Calculated properties

With r2SCAN + SOC, we obtain for Ba6Hf5S16 (I4/mmm) (remark: The undoped crystal's own electrons and holes change the coefficient by 10 μV/K or more up to 10¹⁹ per cm³ at 900 K, and the second set's often at heavier doping and lower temperature too. Those values, of which some even have their sign reversed, hang on the gap, and on giving electrons and holes the same relaxation time. r2SCAN usually makes a gap too narrow. HSE06 gives these bands a gap of 1.32 eV) a Seebeck coefficient at zero doping and 600 K with 1/τ(E) ∝ DOS(E) of -743 μV K⁻¹ and a Seebeck coefficient at zero doping and 900 K with 1/τ(E) ∝ DOS(E) of -495 μV K⁻¹.
Calculations on LiBrF<sub>6</sub> (R-3m) with PET-MAD-S 1.6 (machine-learned potential) yield an elastic tensor component C<sub>11</sub> of 8.02 GPa, an elastic tensor component C<sub>12</sub> of 9.48 GPa, an elastic tensor component C<sub>13</sub> of 11.91 GPa, an elastic tensor component C<sub>33</sub> of 73.12 GPa and an elastic tensor component C<sub>44</sub> of 7.36 GPa.
Calculations on Se on the Br site in PrOBr (P4/nmm) (at the chemical potential limit most favorable to the defect) with r2SCAN+rVV10 with HSE06 band edges yield a formation energy ΔE<sub>f</sub> with the Fermi level at the center of the bandgap of 0.23 eV.
Calculations on MoPt (P4/mmm) with DFT-r2SCAN yield a D<sub>calc</sub> of 15.96 g cm⁻³, a mean distance to the closest neighbouring atom of 2.708 Å, a unit-cell parameter a of 2.708 Å, a cell length c of 4.131 Å and an average distance from the Pt site to its 12 nearest neighbors of 2.780 Å. As measured, MoPt (phase not stated) has a density of 15.7 g/cm³ (approximate).
With MACE-MPA-0 (machine-learned potential), we obtain for Co3RuNi4Si4 (Pm) a polycrystalline shear modulus in the Voigt-Reuss-Hill approximation of 64.04 GPa, a VRH-averaged elastic modulus E of 173.3 GPa, a Γ-point frequency of the computational cell's topmost phonon branch of 388.8 cm⁻¹, an energy relative to the composition-weighted average of CoNiSi and RuNiSi in their Pnma forms of 25.55 meV atom⁻¹, a Poisson's ratio from the Hill-averaged bulk and shear moduli of 0.353 and a longitudinal sound velocity v<sub>l</sub> (polycrystalline) of 6.052 km s⁻¹.
With r2SCAN and HSE06, we obtain for CaAuF4 (I4/mcm) a strongest IR peak position of 294 cm⁻¹, an I<sub>IR</sub> of the strongest band of 468 km/mol, a total intensity of the IR-active modes of 1523 km/mol and a maximum polar-mode LO frequency ω<sub>LO</sub> of 503 cm⁻¹.
With DFT-r2SCAN, we obtain for ScTiCu<sub>4</sub>ZnGa (P4/mmm) a ħω_p of 4.17 eV, a Fermi velocity v<sub>F</sub> (rms) of 5.19 ×10⁵ m/s, a ρλ of 15.4 ×10⁻¹⁶ Ω m², a smallest principal plasma frequency of 4.14 eV, a ħω_p (max) of 4.22 eV and a product of resistivity and electron mean free path along the most favourable axis of 15.2 ×10⁻¹⁶ Ω m².
With DFT-r2SCAN, we obtain for ordered Cu<sub>3</sub>Ge<sub>0.25</sub>Si<sub>0.75</sub> (P4/mmm) a stiffness matrix element C<sub>11</sub> of 217 GPa, a stiffness matrix element C<sub>12</sub> of 130 GPa, a stiffness matrix element C<sub>13</sub> of 128 GPa, a stiffness matrix element C<sub>33</sub> of 215 GPa, a stiffness matrix element C<sub>44</sub> of 77.1 GPa and a stiffness matrix element C<sub>66</sub> of 79.3 GPa.
With DFT-r2SCAN, we obtain for RbPb2P5O15 (Pc) an effective mass of holes normal to the (100) plane of 2.1 m0, a hole effective mass along the c axis of 3.5 m0 and a m<sub>h</sub>* (∥ b) of 28 m0.
Calculations on LiLaBiH (P4/nmm) with DFT-r2SCAN yield an EFG V<sub>zz</sub> (Li) of -0.037 ×10²¹ V/m², an EFG asymmetry parameter η at the Li site of 0.00, an abs(C<sub>Q</sub>) for Li of 0.035 MHz, a max. NQR freq. (Li) of 0.018 MHz, an EFG V<sub>zz</sub> (La) of 6.80 ×10²¹ V/m² and an EFG asymmetry parameter η at the La site of 0.00.
Calculations on CaNiBN (P4/nmm) with linear response in r2SCAN yield an electron-phonon mass enhancement parameter λ at the r2SCAN level of 0.37.
With r2SCAN+rVV10, we obtain for Ca<sub>5</sub>Y<sub>3</sub>Se<sub>8</sub> (R-3m) an optical reflectivity R at 450 nm of 12 %, an optical reflectivity R at 550 nm of 7 %, an optical reflectivity R at 633 nm of 4 % and an optical reflectivity R at 650 nm of 4 %.
Calculations on C30H22Br8Cd2N4O12 (P-1) with r2SCAN+rVV10 yield a 2p-projected electron count per N site in the occupied bands of 3.5, a DOS-weighted average of E − E<sub>VBM</sub> over occupied N 2p states of -5.00 eV, a 1s-projected electron count per H site in the occupied bands of 0.6, a DOS-weighted average of E − E<sub>VBM</sub> over occupied H 1s states of -6.23 eV, a 4d-projected electron count per Cd site in the occupied bands of 10 and a DOS-weighted average of E − E<sub>VBM</sub> over occupied Cd 4d states of -6.55 eV.
Calculations on CrMn<sub>2</sub>Pd<sub>9</sub> (P4/mmm) with DFT-r2SCAN yield a 3d-projected electron count per Cr site in the occupied bands of 4.8, a band center ε_3d − E<sub>F</sub> of occupied Cr states of -1.87 eV, a 3d-projected electron count per Mn site in the occupied bands of 5.4, a band center ε_3d − E<sub>F</sub> of occupied Mn states of -3.14 eV, a 4d-projected electron count per Pd site in the occupied bands of 9.4 and a band center ε_4d − E<sub>F</sub> of occupied Pd states of -2.73 eV.
With r2SCAN+rVV10, we obtain for La<sub>2</sub>MgNS<sub>2</sub> (P-3m1) a formation energy per atom of -1.9 eV atom⁻¹.
With DFT-r2SCAN, we obtain for KTcF5 (C2/c) a ⟨q<sub>Bader</sub>⟩(K) of 0.92 e, a ⟨q<sub>Bader</sub>⟩(Tc) of 2.44 e and a ⟨q<sub>Bader</sub>⟩(F) of -0.67 e.